Calculated properties

crystal	space group	method	remark	result
Mg6ZrSc7	Amm2	r2SCAN	-	density 2.767 g/cm³; avg. NN distance r$_{NN}$ 3.170 Å; length of lattice vector a 4.580 Å; lattice parameter b 4.580 Å; unit-cell edge length c 31.57 Å; average distance d$_{avg}$ from Zr to the 12 nearest atoms 3.204 Å
BaScHf2N4	P4/nmm	r2SCAN	-	density 8.21 g/cm³; energy relative to competing phases 195 meV atom⁻¹; cohesive energy 6.39 eV atom⁻¹; total DOS at the Fermi energy 0.16 per eV per atom
Ta3SiBi2	P-1	r2SCAN	-	density 12.08 g/cm³; energy relative to competing phases 69 meV atom⁻¹; cohesive energy 5.77 eV atom⁻¹; total DOS at the Fermi energy 0.36 per eV per atom
Tl3(CO3)F	P63/m	r2SCAN	-	density 7.82 g/cm³
Cd$_{2}$GeSiSb$_{4}$	I-4, no. 82	r2SCAN	-	density 5.449 g/cm³; avg. NN distance r$_{NN}$ 2.660 Å; length of lattice vector a 6.373 Å; unit-cell edge length c 12.20 Å; average of the 4 shortest interatomic distances from the Sb site 2.724 Å
a-Si$_{0.79}$Al$_{0.16}$B$_{0.05}$O$_{x}$	-	r2SCAN+rVV10	a learned potential made the glass	density 2.243 g/cm³; modulus of elasticity 69.553 GPa; mean coordination of the cations 3.971; bond length averaged over all bonds 1.632 Å; energy of formation -2.958 eV atom⁻¹
amorphous silicon aluminum lanthanum oxynitride (Si$_{0.66}$Al$_{0.18}$La$_{0.16}$O$_{0.579}$N$_{0.834}$)	-	r2SCAN+rVV10	a learned potential made the glass	density 3.683 g/cm³; modulus of elasticity 150.205 GPa; mean coordination of the cations 4.539; bond length averaged over all bonds 1.955 Å; energy of formation -1.991 eV atom⁻¹
monoclinic Y2PaRh2	#15	r2SCAN	-	density 8.52 g/cm³; energy relative to competing phases 15 meV atom⁻¹; cohesive energy 5.85 eV atom⁻¹; total DOS at the Fermi energy 0.81 per eV per atom